Calculated properties

Compound; Space group; Method; Result
W2TiSi2C5; P3m1, trigonal; r2SCAN+SOC; "volume of the unit cell (10 atoms) 119.1 Å³; volume per atom 11.91 Å³"
Al4SnAs2Se; I-42m, tetragonal; PET-MAD-S 1.6 (machine-learned potential); "volume of the unit cell 395.5 Å³; number of formula units Z 2; volume per atom 24.72 Å³"
TaWN2; Imm2; SevenNet-0 (machine-learned potential); "volume of the unit cell (Z = 2) 86.84 Å³; volume per atom 10.86 Å³"
Ti2Cu; I4/mmm, tetragonal; PET-OMat-S (machine-learned potential); "volume of the unit cell 92.38 Å³; number of atoms in the cell 6; volume per atom 15.40 Å³"
Li2PdPt2SN8; C2/m; PBE; "volume of the unit cell 308.7 Å³; number of atoms in the cell 28; volume per atom 11.02 Å³"
Cd4OS3; Pmn21, orthorhombic; HSE06; volume of the unit cell (16 atoms) 367.4 Å³
CuWF8; P21; r2SCAN+rVV10; volume of the unit cell (20 atoms) 275.6 Å³
KLaTc2O6; R-3, rhombohedral; r2SCAN+rVV10; volume of the unit cell (hexagonal axes, 60 atoms) 738.6 Å³
Rh3Al; P4/mbm, tetragonal; r2SCAN; "volume of the unit cell 109.4 Å³; number of atoms in the cell 8; volume per atom 13.67 Å³"
C7H10FO7PS; P-1, triclinic; r2SCAN+rVV10; "volume of the unit cell 511.4 Å³; number of atoms in the cell 54"
TiNbN2; Imma, orthorhombic; MACE-MPA-0 (machine-learned potential); "volume of the unit cell 327.4 Å³; number of formula units Z 8"
CaHF; P4/nmm; PET-OMat-S (machine-learned potential); "volume of the unit cell (Z = 2) 82.62 Å³; volume per atom 13.77 Å³"